tetragonal Cs$_2$H$_4$Ni (I4/mmm) was studied in r2SCAN meta-GGA, where its hole eff. mass (ab plane) equals 8.1 m_0. monoclinic Ba$_3$ErNp$_2$O$_9$ (Cm) was studied in r2SCAN meta-GGA, where its hole effective mass along a equals 26 m_0 and its b-axis hole effective mass equals 27 m_0. Within r²SCAN+rVV10, monoclinic BGd$_2$I$_5$Sc$_2$ (C2/m) is found to have a b-axis hole effective mass of 0.56 m_0, a hole effective mass along [001] of 1.6 m_0 and a hole effective mass perpendicular to the bc plane of 16 m_0. K3Pr(PO4)2 (P21/m) was studied in r2SCAN meta-GGA, where its hole effective mass along a equals 7.7 m_0, its b-axis hole effective mass equals 11 m_0 and its effective hole mass along the ab-plane normal equals 30 m_0. triclinic C$_{16}$H$_{14}$N$_4$O$_4$ (P$\bar{1}$) was studied in r²SCAN+rVV10, where its effective mass of holes at 5° to the a-axis equals 7.4 m_0. triclinic CrO$_{12}$P$_3$Ti (P1) was studied in r²SCAN+U, where its hole effective mass along a direction 7° from [110] equals 3.2 m_0, its hole effective mass along a direction 6° from [1$\bar{1}$0] equals 3.6 m_0 and its hole effective mass m$_h$* at 4° from the (001) normal equals 10 m_0. Cr2PaNpO8 (C2) was studied in r²SCAN+U, where its hole effective mass m$_h$* at 9° from the (001) normal equals 2.2 m_0, its effective mass of holes at 9° to the a-axis equals 2.9 m_0 and its b-axis hole effective mass equals 4.0 m_0. Within r2SCAN meta-GGA, trigonal AgLaO$_8$S$_2$ (P$\bar{3}$m1) is found to have a hole eff. mass (ab plane) of 11 m_0 and a hole effective mass along [001] of 18 m_0. orthorhombic AgNa$_3$S$_2$ (Ibam) was studied in r2SCAN meta-GGA, where its b-axis hole effective mass equals 1.4 m_0, its hole effective mass along a equals 1.5 m_0 and its hole effective mass along [001] equals 1.9 m_0. orthorhombic caesium tetrafluorobromate (Immm) was studied in r2SCAN meta-GGA, where its b-axis hole effective mass equals 2.6 m_0 and its hole effective mass along a equals 3.2 m_0. Within r²SCAN+U, tetragonal MoO$_4$Ta (I4$_1$md) is found to have a hole eff. mass (ab plane) of 1.8 m_0 and a hole effective mass along [001] of 0.91 m_0. Within r²SCAN+rVV10, orthorhombic tin(II) sulfide (Fddd) is found to have a hole effective mass along [001] of 0.12 m_0, a b-axis hole effective mass of 0.31 m_0 and a hole effective mass along a of 0.64 m_0. Experiment gives SnS (orthorhombic, Pnma) a hole mass of 0.95 m_e (density-of-states) and a hole mass of 0.2 m_e (single crystal, in the basal plane, infrared free-carrier reflection). Sr2Rh3O8 (C2/m) was studied in r2SCAN meta-GGA, where its b-axis hole effective mass equals 2.8 m_0, its hole effective mass m$_h$* at 2° from the (001) normal equals 3.4 m_0 and its effective mass of holes at 2° to the a-axis equals 8.2 m_0. orthorhombic plutonium tetrachloride (Cmmm) was studied in r²SCAN+rVV10, where its hole effective mass along a equals 1.7 m_0, its b-axis hole effective mass equals 11 m_0 and its hole effective mass along [001] equals 12 m_0. Within r²SCAN+rVV10, Cd3AsI2Cl (Pm) is found to have a b-axis hole effective mass of 0.16 m_0, a m$_h$ at 11° to [001] of 2.1 m_0 and a m$_h$ at 11° to the (100) plane normal of 3.6 m_0. beta1-F$_6$K$_2$Th was studied in r2SCAN meta-GGA, where its hole eff. mass (ab plane) equals 18 m_0 and its hole effective mass along [001] equals 4.1 m_0. Within r2SCAN meta-GGA, NaTlF4 (P4/mmm) is found to have a hole eff. mass (ab plane) of 2.3 m_0 and a hole effective mass along [001] of 18 m_0. Within r²SCAN+rVV10, C16H20FeLiN (P-1) is found to have a hole effective mass along [111] of 6.9 m_0. CsNaTiS3 (C2/c) was studied in r²SCAN+rVV10, where its hole effective mass m$_h$* at 9° from the (001) normal equals 0.60 m_0, its effective mass of holes at 9° to the a-axis equals 1.1 m_0 and its b-axis hole effective mass equals 9.3 m_0. Within r²SCAN+rVV10, monoclinic Cl$_7$TiTl$_3$ (Cm) is found to have a hole effective mass along [001] of 0.73 m_0, a b-axis hole effective mass of 3.4 m_0 and a hole effective mass perpendicular to the bc plane of 15 m_0. triclinic C$_2$H$_9$N$_4$O$_4$PS (P$\bar{1}$) was studied in r²SCAN+rVV10, where its effective hole mass along a direction 8 degrees from the crystallographic b axis equals 2.9 m_0 and its m$_h$ at 8° to the (100) plane normal equals 10 m_0. monoclinic C$_5$H$_{10}$N$_2$O (Cc) was studied in r²SCAN+rVV10, where its hole effective mass along [001] equals 1.6 m_0 and its hole effective mass perpendicular to the bc plane equals 19 m_0. triclinic Ag$_2$F$_3$H (P$\bar{1}$) was studied in r2SCAN meta-GGA, where its effective hole mass along a direction 16 degrees from the crystallographic b axis equals 4.1 m_0, its m$_h$ at 21° to the (100) plane normal equals 5.8 m_0 and its hole effective mass m$_h$* at 3° from the (001) normal equals 47 m_0. Within r2SCAN meta-GGA, Rb2AgBrF8 (Immm) is found to have a b-axis hole effective mass of 11 m_0 and a hole effective mass along a of 16 m_0.